DFT results

r2SCAN+SOC predicts that Ba2AuSb in Fm-3m has a volume of the unit cell (Z = 4) of 563.8 Å³.